We ran SCAN on Mg$_{6}$Ir$_{2}$Au in P-3m1 and found that its formation energy is -0.4 eV/atom. We ran TM on a (110)-oriented Pb$_{2}$CdSeTe$_{2}$ surface in C2/m (12.5 Å film) and found that its surface electron affinity is 3.7 eV. We ran r2SCAN on Sr$_{2}$CoGa$_{6}$ in C2/m and found that its volume is 21 Å³/atom. We ran MACE-MPA-0 (machine-learned potential) on VNb$_{2}$CN$_{2}$ in P-3m1 and found that its formation energy is -0.8 eV/atom. When NdPdAs in P6$_{3}$/mmc is calculated with r²SCAN + spin-orbit coupling (remark: The undoped crystal's own electrons and holes change the coefficient by 10 μV/K or more up to 10²⁰ per cm³ at 300 K, up to 10²¹ at 600 K and up to 10²¹ at 900 K, and the second set's often at heavier doping and lower temperature too. Those values, of which some even have their sign reversed, hang on the overlap, and on giving electrons and holes the same relaxation time. r2SCAN can close a real gap. In the DFT code and without spin-orbit coupling, HSE06 gives these bands no gap), the undoped carriers of each sign (300 K) is 6.9e+20 per cm³, the undoped carriers of each sign (600 K) is 7.7e+20 per cm³ and the undoped carriers of each sign (900 K) is 8.8e+20 per cm³. We ran MACE-MPA-0 (machine-learned potential) on FeNi$_{4}$Zn$_{2}$Sn in P4/mmm (remark: not the ground state; doubtful: it relaxed to a cell whose proportions differ from the given one's by over 8%) and found that its formation energy is -0.1 eV/atom. When Tl$_{2}$Zr$_{3}$OF$_{12}$ in R-3m (at 300 K) is calculated with r2SCAN, the frequency below which heat is carried in 100 nm grains (50%) is 89 cm-1 and the frequency below which heat is carried in 100 nm grains (90%) is 364 cm-1. When Cu$_{3}$B$_{6}$O$_{12}$·H$_{2}$O in Fdd2 is calculated with r²SCAN+U, the electrons per atom (filled shells, O 2p) is 5.0 and the band centre from the valence band top (filled shells, O 2p) is -3.68 eV.